Crystal	Symmetry	System	Method	Pair association energy (negative favors association) [eV]
In₈LuAs₉	R3m, rhombohedral	distant dopant pair	GGA-PBEsol	-0.045